## YPd7 [Fm-3m, cubic]
DFT (r2SCAN) results
unscreened Drude ħω_p: 4.57 eV
lowest plasmon energy: 8.82 eV
−ε_1/ε_2 at 633 nm: 0.44
solar-weighted absorptance of an optically thick sample: 35 %
daylight transmittance of a 10 nm film: 31 %
average imaginary part of the interband relative permittivity (800–2500 nm): 48

## Au4Al [Cmmm, orthorhombic]
DFT (r2SCAN) results
unscreened Drude ħω_p: 7.43 eV
unscreened plasma energy (minimum over polarisation directions): 7.23 eV
−ε_1/ε_2 at 633 nm: 1.6
solar-weighted absorptance of an optically thick sample: 21 %
daylight transmittance of a 10 nm film: 33 %
bandwidth of hyperbolic dispersion: 0.00 eV